We ran r2SCAN on CoRuSi2 (P21, no. 4) (remark: the magnetic order is undecided) and found that its magnetic moment per formula unit is 0.00 μB.
We ran r²SCAN+U+rVV10 on LiTiCl3 (R32, no. 155) and found that its total spin moment is 2.0 μB/formula unit.
We ran PBEsol on MgY4ScFe2 (R-3m, no. 166) (remark: another spin order may be lower) and found that its magnetic moment is 2.60 μB per formula unit.
When TlAgI2 (I4/mcm) is calculated with r²SCAN+rVV10, the magnetic moment is 0.00 μB/formula unit.
When HfTi6Bi (Amm2, no. 38) is calculated with r2SCAN, the net moment per formula unit is 0.00 μB.
We ran r2SCAN on Sr3Ga2O6 (I4/mmm) and found that its total magnetic moment is 0.00 μB per formula unit.
We ran r²SCANh on Zn26AuO27 (I4/mmm) (remark: the magnetic order is undecided) and found that its magnetic moment is 1.00 μB per formula unit.
We ran r²SCAN+rVV10 on CsLiI2 (Cmc21, no. 36) and found that its total spin moment is 0.00 μB/formula unit.
When Mg2Ru5Sn3 (I4/m, no. 87) is calculated with r2SCAN, the magnetic moment is 0.00 μB per formula unit.
When corundum-type vanadium trioxide is calculated with r²SCAN+D4 (remark: in its own antiferromagnetic order), the net magnetic moment is 0.00 μB/formula unit.
We ran PBE on MnRu (P63/mmc, no. 194) and found that its net moment is 0.00 μB/formula unit.
When RaLaZnRuO6 (Cm) is calculated with r2SCAN, the magnetic moment is 0.00 μB per formula unit.
We ran PBE on EuGa4 (I4/mmm, no. 139) and found that its total magnetic moment is 6.87 μB per formula unit.
We ran r2SCAN on Pt5FeZn4 (P4/mmm, no. 123) (remark: another spin order may be lower) and found that its total spin moment per formula unit is 3.73 μB.
When Ra5Nb2O10 (Cmc21, no. 36) is calculated with r²SCANh, the total spin moment per formula unit is 0.00 μB.
When cubic perovskite RbBeF3 is calculated with PBE, the total magnetization is 0.00 μB per formula unit.